First-principles data

otavite (cadmium(II) carbonate) (CdCO3) [R-3c, no. 167] / PET-OMAD-S (machine-learned potential) / linear CTE α_avg (300 K) 10.28 ppm/K / mean Gruneisen parameter ⟨γ⟩ (300 K) 1.211 / heat capacity Cp at 300 K 82.25 J/(mol K) / absolute entropy at 298.15 K 97.95 J/(mol K) [experiment: linear thermal expansion coefficient = -5.6 10⁻⁶/K (otavite, along a, 293 to 593 K), heat capacity = 82.4 J/(mol K) (298 K), standard entropy = 25.2 cal/(mol K) (298 K)]